Simulation summary

HSE06 run on Lu₃As₅O₁₂ (No. 146) finished: net moment per formula unit = 0.00 μB
PBE run on VTiO₄ (No. 119) finished: net moment per formula unit = 0.99 μB
r²SCAN run on Sc₂Gd₃S₇ (No. 8) finished: net moment per formula unit = 7.01 μB
r²SCAN run on ScKO₂ (No. 166) finished: net moment per formula unit = 0.00 μB
r²SCAN run on AlCo₂Si₂ (No. 156) finished: net moment per formula unit = 0.00 μB
r²SCAN run on VPd9Cu2 (P4/mmm) finished: net moment per formula unit = 0.00 μB
r²SCAN run on CuLi₄Ni₇ (No. 6) (remark: another spin order may be lower) finished: net moment per formula unit = 3.23 μB
r²SCAN run on Ti₅GeSb₂ (No. 140) finished: net moment per formula unit = 0.00 μB
r²SCAN run on MoVSe4 (P-6m2) finished: net moment per formula unit = 0.98 μB
optB88-vdW run on InScTe₃ (No. 160) finished: net moment per formula unit = 0.00 μB
PBE run on MnCr₅B₄ (No. 83) finished: net moment per formula unit = 0.00 μB
r²SCAN run on Ru2HfSi (Fm-3m) finished: net moment per formula unit = 0.00 μB
r²SCAN+U run on TiZn₂O₃ (No. 187) finished: net moment per formula unit = 0.00 μB
r²SCAN run on AgCu₂Pd₉ (No. 123) finished: net moment per formula unit = 0.73 μB
r²SCAN+U run on V₃ZnO₈ (No. 8) finished: net moment per formula unit = 1.00 μB
revTPSS run on Cr₂HgSe₄ (No. 227) finished: net moment per formula unit = 6.00 μB